Calculations on ScAgGa (P-62m) with r²SCAN yield an electronic density of states near the Fermi level (within about 0.2 eV) of 0.379 states/eV per atom. Calculations on Ba2AgAl (R3m) with SOGGA yield an electronic density of states near the Fermi level (within about 0.2 eV) of 0.800 states/eV per atom and an average Fermi velocity of 2.629 10⁵ m/s. With HSE, we obtain for MgRh5 (R32) (-1.2% (0001) biaxial strain) an electronic density of states near the Fermi level (within about 0.2 eV) of 0.914 states/eV per atom, a strain energy E_s of 5.721 meV atom⁻¹ and an average in-plane stress (σ_xx + σ_yy)/2 (tensile > 0) of -5.430 GPa. With HSE, we obtain for a (010) film of ScHfAu4 (about 9 Å thick ({100} on the underlying tetragonal axes)) an electronic density of states near the Fermi level (within about 0.2 eV) of 0.331 states/eV per atom.